[r2SCAN meta-GGA] Si (110) covered by NiSi, with Hf segregated at the interface: interface energy = 0.92 J/m²
[r2SCAN meta-GGA] Pt2ZrIn (space group Fm-3m): bulk modulus = 174 GPa
[SevenNet-0 (machine-learned potential)] Ga7PSb6 (space group I-4m2): bulk modulus = 44 GPa
[r²SCAN+rVV10] La3HfBi5 (space group P63/mcm): interband ε2 (3 eV) = 16, interband ε2 (5 eV) = 9.8
[r²SCAN+rVV10] C14H9Cl2N3O3S (space group P-1): electrons per atom (filled shells, N 2p) = 3.0, band centre from the valence band top (filled shells, N 2p) = -6.86 eV, electrons per atom (filled shells, S 3p) = 4.3, band centre from the valence band top (filled shells, S 3p) = -1.25 eV, electrons per atom (filled shells, Cl 3p) = 5.0, band centre from the valence band top (filled shells, Cl 3p) = -3.55 eV
[r2SCAN meta-GGA] Ga4AgPt3Y2 (space group P-4m2): interband ε2 (3 eV) = 7.4, interband ε2 (5 eV) = 7.4
[r²SCAN+rVV10] VSbSe3 (space group Pnma): theoretical least direct gap = 0.59 eV, theoretical band gap with spin-orbit coupling = 0.57 eV
[r2SCAN meta-GGA] Ti2CuSb3 (space group P-4m2): interband ε2 (3 eV) = 21, interband ε2 (5 eV) = 9.6
[r2SCAN meta-GGA] Al2GaPdLa (space group Imm2): unscreened plasma energy of free electrons = 4.65 eV, least unscreened plasma energy over polarisations = 4.33 eV, lowest plasmon = 13.13 eV, plasmonic quality −ε1/ε2 at 633 nm = 0.39, sunlight absorbed by an opaque piece = 39 %, daylight through a 10 nm film = 28 %
[r²SCAN+rVV10] In3Tl2CsBr6 (space group C2/m): field gradient Vzz (Cs) = -0.95 ×10²¹ V/m², field gradient's asymmetry (Cs) = 0.83, quadrupole coupling size (Cs) = 0.079 MHz, highest NQR line (Cs) = 0.016 MHz, field gradient Vzz (Tl) = 1.49 ×10²¹ V/m², field gradient's asymmetry (Tl) = 0.78
[r²SCAN+rVV10] Ga2TeSeS (space group Cc): gap slope with pressure = -4.6 meV/GPa, theoretical gap slope with log volume = 0.14 eV, theoretical least direct gap slope with log volume = -0.24 eV, hydrostatic bulk modulus = 30.9 GPa
[DFT (PBEsol)] Al2NiV2B2 (space group Cmmm), -1% (001) biaxial strain: density of states within about 0.2 eV of the Fermi level = 0.602 states/eV per atom, energy relative to the unstrained cell = 2.541 meV/atom, mean in-plane stress, positive in tension = -3.884 GPa
[r²SCAN+rVV10 with HSE06 band edges] Ir (100)/HfPdSn (100) Schottky contact (remark: this method failed a lab check: a barrier's change between two metals on one substrate): electron barrier = 0.46 eV, hole barrier = 0.13 eV
[r2SCAN meta-GGA] Sn2MgO5(100) surface (space group Cmcm): surface energy = 0.98 J/m²
[r²SCAN+SOC] Mg4P6N12Se (space group I-43m), conduction-band electrons: highest power factor over relaxation time (300 K) = 2.8 ×10¹⁰ W/(m K² s), highest power factor over relaxation time (600 K) = 7.4 ×10¹⁰ W/(m K² s), highest power factor over relaxation time (900 K) = 17 ×10¹⁰ W/(m K² s)
[r2SCAN meta-GGA] IrYSi(001) surface (space group Pnma), top layer Y, then Si: surface energy = 1.80 J/m²
[r²SCAN+rVV10] Ba6PN2F3 (space group C2/m): elastic constant (C46) = 9.5 GPa
[r²SCAN+U+rVV10] KTlMn2Br6 (space group C2/c): mean Bader basin volume (K) = 21.5 Å³, mean Bader basin volume (Tl) = 30.9 Å³, mean Bader basin volume (Mn) = 15.4 Å³, mean Bader basin volume (Br) = 40.7 Å³
[r2SCAN meta-GGA] Y6GeSi2Se3 (space group C2/m): nearest neighbours (Y–Si) = 2.86 Å, nearest neighbours (Y–Ge) = 2.87 Å, nearest neighbours (Y–Se) = 2.98 Å
[r2SCAN meta-GGA] Eu2AgSi3 (space group Fddd): electrons per atom (filled shells, Si 3p) = 3.0, band centre from the Fermi level (filled shells, Si 3p) = -3.08 eV
[r2SCAN meta-GGA] Na4PbPd3O8 (space group C2/m): formation energy = -1.14 eV per atom
[r2SCAN meta-GGA] Ti2ZrLuP2 (space group I4mm), -1.5% (001) biaxial strain (remark: without LO-TO splitting): highest zone-center phonon frequency = 372 cm⁻¹
[r²SCAN+rVV10] β-HgS (space group F-43m): mean on site force constant (Hg) = 67 N/m, mean on site force constant (S) = 113 N/m
[HSE06 hybrid DFT] ScHgKF6 (space group P-31c): theoretical least direct gap = 5.40 eV, theoretical band gap with spin-orbit coupling = 5.25 eV, theoretical least direct gap with spin-orbit coupling = 5.25 eV